With SCAN+rVV10, we obtain for FrCs₃At₄ (#229) a cell volume V of 813.0 Å³ and a number of formula units Z of 2.

With r²SCAN+rVV10, we obtain for CsCl-type ZrCu a unit-cell volume of 34.14 Å³ and a number of atoms in the cell of 2.